Simulation summary

r2SCAN+U gives iron monoxide [Cmcm] a volume of the unit cell (16 atoms) of 164.2 Å³.

r2SCAN+D4 gives Lu2S3 [C2/m] a volume of the unit cell of 1192 Å³ and a number of formula units Z of 10.

HSEsol predicts that NaSrAs [P63/mmc] has a volume of the unit cell of 156.5 Å³, a number of formula units Z of 2 and a volume per atom of 26.09 Å³.

r2SCANh predicts that BeClF [Cc] has a conventional cell volume (Z = 4) of 216.2 Å³.

r2SCAN+rVV10 gives LuBiS$_{3}$ [P2$_{1}$3] a volume of the unit cell (20 atoms) of 510.6 Å³.

r2SCAN meta-GGA gives Ga$_{2}$TaSbO$_{8}$ [Imm2] a volume of the unit cell (Z = 2) of 260.6 Å³.

r2SCAN meta-GGA gives MgNb6In2 [I4/mmm] a unit cell volume of 344.5 Å³ and a number of formula units Z of 2.

PET-OMat-S (machine-learned potential) gives NdFeS$_{3}$ [Pm$\bar{3}$m] a cell volume V of 93.93 Å³ and a number of atoms in the cell of 5.